Calculated properties

Calculations on cubic In3S4 (Fd-3m) with DFT-PBEsol yield a cell volume of 1324 Å³, a number of atoms in the cell of 56 and a volume per atom of 23.64 Å³.
With PBE+D3(BJ), we obtain for tetragonal BaLiTeF (P4/nmm) a unit cell volume (8 atoms) of 193.3 Å³.
With DFT (r2SCAN), we obtain for tetragonal NaNi4As3 (P4/mmm) a unit cell volume of 118.8 Å³ and a number of formula units Z of 1.
Calculations on orthorhombic Y4Sb3S (Pmm2) with MACE-MPA-0 (machine-learned potential) yield a unit cell volume (Z = 1) of 232.4 Å³.
With DFT (r2SCAN), we obtain for monoclinic KLaNb2O6 (C2/m) a cell volume V of 360.9 Å³ and a number of atoms in the cell of 20.
With SOGGA, we obtain for Hf4Si2CO (P-3m1) a volume of the conventional unit cell of 116.9 Å³ and a number of atoms in the cell of 8.
With r²SCAN+rVV10, we obtain for tetragonal K3InBr4 (I4/mmm) a unit cell volume of 560.2 Å³ and a number of formula units Z of 2.
With r²SCAN+U, we obtain for monoclinic Mn3CrO6 (C2/m) a volume of the conventional unit cell (Z = 8) of 879.2 Å³ and a volume per atom of 10.99 Å³.
With HSEsol, we obtain for SrAu2O4 (I41/a) a conventional cell volume (28 atoms) of 380.2 Å³.
Calculations on In2GaB6 (R-3m) with hybrid DFT (HSE06) yield a conventional cell volume (hexagonal axes) of 294.3 Å³, a number of formula units Z of 3 and a volume per atom of 10.90 Å³.
Calculations on hexagonal Ti4C3S (P6_3/mmc) with r²SCAN+rVV10 yield a conventional cell volume (16 atoms) of 179.5 Å³.
Calculations on orthorhombic CsCuCdS2 (Cmme) with PET-OMAD-S (machine-learned potential) yield a unit-cell volume (Z = 4) of 518.9 Å³.
Calculations on tetragonal HfZrGa6 (P4/mmm) with DFT (r2SCAN) yield a unit cell volume of 135.9 Å³ and a number of formula units Z of 1.
Calculations on rhombohedral Si3V2CN4 (R-3m) with DFT (LDA) yield a unit cell volume (hexagonal axes) of 258.5 Å³ and a number of atoms in the cell of 30.
Calculations on hexagonal YReSi (P-62m) with DFT (r2SCAN) yield a cell volume of 162.5 Å³ and a number of formula units Z of 3.
With r²SCAN+rVV10, we obtain for rhombohedral Li2SnGeBr6 (R3) a volume of the conventional unit cell (hexagonal axes, 30 atoms) of 850.5 Å³.
Calculations on tetragonal Ti2TaMoCu2 (P4mm) with hybrid DFT (HSE06) yield a volume of the conventional unit cell of 90.32 Å³ and a number of formula units Z of 1.
With r²SCAN+rVV10, we obtain for monoclinic Rh3Te4 (C2/m) a unit cell volume of 306.0 Å³, a number of atoms in the cell of 14 and a volume per atom of 21.86 Å³.
With MACE-MPA-0 (machine-learned potential), we obtain for cubic Rb2OsBr6 (Fm-3m) a unit cell volume (Z = 4) of 1256 Å³.
With PBE+D3(BJ), we obtain for trigonal AuBiSe2 (P3m1) a unit cell volume of 115.1 Å³ and a number of formula units Z of 1.
Calculations on CrMnAs2 (P-3m1) with DFT-PBE yield a unit cell volume (Z = 1) of 64.27 Å³ and a volume per atom of 16.07 Å³.
With DFT (r2SCAN), we obtain for orthorhombic SiCoGe (Pnma) a unit cell volume of 168.0 Å³ and a number of atoms in the cell of 12.
With MS0, we obtain for rhombohedral Zr2V3Mn (R-3m) a volume of the unit cell (hexagonal axes, Z = 3) of 283.2 Å³.
Calculations on triclinic Co3In3P4 (P1) with r²SCAN+rVV10 yield a cell volume (Z = 8) of 1398 Å³.